formula	space group	functional	result
W3MoTe2Se6	P3m1	r2SCAN shifted to the HSE06 gap + SOC	calculated absorption threshold measured from the band-gap energy 0.58 eV; threshold energy for direct absorption of 10 per micrometer 1.79 eV; direct absorption coefficient at 589 nm 16 per μm; limiting efficiency of a 0.5-micrometre-thick solar cell based on the direct absorption spectrum 14.0 %
NiAu3Bi8	R-3	r2SCAN+rVV10	spectral width of the hyperbolic regime 0.00 eV; average imaginary part of the interband relative permittivity (800–2500 nm) 56
Pd7In3	C2/m	DFT-r2SCAN	Drude plasma energy ħΩ_p 4.45 eV; square root of the mean-square Fermi velocity 6.52 ×10⁵ m/s; λ × ρ0 17.7 ×10⁻¹⁶ Ω m²; smallest principal plasma frequency 3.76 eV; largest intraband plasma frequency 5.31 eV; product of resistivity and electron mean free path along the most favourable axis 14.1 ×10⁻¹⁶ Ω m²
SrHfF6	P21/c	DFT-r2SCAN	root mean square displacement (RMSD) of Sr along the crystallographic a axis at 298 K 0.117 angstrom; rms displacement of Sr along the b axis at 298 K 0.115 angstrom; r.m.s. amplitude of thermal vibration of Sr along the c-axis at T = 298 K 0.094 angstrom; root mean square displacement (RMSD) of Hf along the crystallographic a axis at 298 K 0.099 angstrom; rms displacement of Hf along the b axis at 298 K 0.099 angstrom; r.m.s. amplitude of thermal vibration of Hf along the c-axis at T = 298 K 0.088 angstrom
Zr₃Pd₂Zn₉	Immm	DFT-r2SCAN	real part ε1 of the complex permittivity for 633 nm light -4.7; dielectric loss factor ε″ at 633 nm wavelength 17
Ti5Mg3	Cmmm	DFT-PBEsol	atomic volume 18.0 Å³/atom
PdAuZn₆	P4/mmm	DFT-r2SCAN	formation energy from the elements -0.25 eV atom⁻¹
LuY₆SbSe₇	F4̄3m	DFT-r2SCAN	ωp,mid/ωp,max (principal values) 1; planar-surface αs 58 %; luminous transmittance in daylight (200 nm film) 11 %; LSPR quality factor −ε′/ε″ (λ = 555 nm) 0.00; reflectance at 555 nm 10 %; difference in reflectivity between polarization directions at a wavelength of 555 nm 0 points